| Compound | Space group | Functional | Remark | Result |
|---|---|---|---|---|
| BaAs2B2O7 | R32 | r2SCAN+D3(BJ)-ATM | - | static relative permittivity 10.6 |
| gold(III) phosphate (AuPO4) | C2/c | r²SCAN | without LO-TO splitting | highest-frequency Γ mode without LO–TO splitting 1094 cm⁻¹ |
| cubic quadruple perovskite BiMn7O12 | - | r²SCAN | - | magnetic moment per atom 1.40 μ_B/atom |
| NiRh4Ga3 | R-3m | r²SCAN | - | Ni 3d orbital occupancy per atom 8.7; occupied Ni 3d band centre relative to EF -2.11 eV; Rh 4d orbital occupancy per atom 8.4; occupied Rh 4d band centre relative to EF -2.84 eV; Ga 4s orbital occupancy per atom 1.0; occupied Ga 4s band centre relative to EF -7.78 eV |
| ScZn3GaSe6 | R3m | r2SCAN+D3(BJ) | - | lowest zone-centre optic mode frequency (negative when imaginary) 27.70 cm⁻¹ |
| Y3IrSi2 | Pnma | r²SCAN | - | DOS(EF) 0.49 per eV per atom |
| LuFe3CoB | P6/mmm | r²SCAN | - | B0 156 GPa |
| NaYbP2S6 | P-1 | r²SCAN | - | unscreened Drude plasma energy 0.43 eV; minimum unscreened plasma energy over polarizations 0.30 eV; position of the lowest plasmon resonance 18.46 eV; opaque-surface solar absorptance α_sol 84 %; visible light transmittance of a 10 nm film 92 %; width of the hyperbolic region 0.00 eV |
| gallium oxyhydroxide (GaO(OH)) | Pmn21 | HSE06 | or more | minimum vertical separation between the two lowest conduction bands near the CBM (HSE06) 3 eV |
| Li2Sc3AsS4 | R-3m | r²SCAN | - | enthalpy of formation -1.86 eV atom⁻¹ |
| P2N7H12Br | P-1 | r2SCAN+rVV10 | - | P 3p orbital occupancy per atom 1.5; barycentre of the filled part of the P 3p band referenced to the valence band edge Ev -6.33 eV; N 2p orbital occupancy per atom 4.4; barycentre of the filled part of the N 2p band referenced to the valence band edge Ev -4.28 eV; H 1s orbital occupancy per atom 0.5; barycentre of the filled part of the H 1s band referenced to the valence band edge Ev -6.81 eV |
| Eu2MgH6 | P-3m1 | r²SCAN | - | electron effective mass 0.54 m_e |